Calculated properties

We ran r²SCAN on Rh in Cu and found that its change in stacking fault energy per unit solute concentration is 2.220 mJ/m² per at.%, its stacking fault energy at zero solute concentration is 51.074 mJ/m² and its volume increase per atom of solute in solid solution is 2.984 Å3.